compound & symmetry & case & functional & calculated band gap Eg [eV] & measured \\
\hline
Bi3Fe2SbO10 & Pnnm & - & r²SCAN+U+rVV10 & 2.05 & - \\
K3Li2PdF9 & P-3m1 & - & DFT-HSE06 & 3.43 & - \\
TlAuI6 & P-1 & - & DFT-HSE06 & 1.22 & - \\
RbCuGeS3 & P4cc & - & DFT-HSE06 & 2.94 & - \\
Cu4Zn2SiGeS8 & C2 & +3% strain applied along the [010] axis & DFT-HSE06 & 2.33 & - \\
NiGa2SnO6 & R3 & - & DFT-HSE06 & 3.52 & - \\
CaHfIrO6 & P-31c & - & DFT-HSE06 & 2.00 & - \\
NaLiPbGeS4 & I-4 & - & DFT-PBEsol & 2.14 & - \\
C40 VSi2 & P6422 & - & DFT-r2SCAN & 0.00 & band gap 0 eV (a metal, no gap) \\
NbAu2Ga & Cmmm & - & HSE03 & 0.00 & - \\
Ca2SiTe4 & I-42m & - & GAM & 1.44 & - \\
KCu2TiCl8 & P-1 & - & DFT-HSE06 & 0.81 & - \\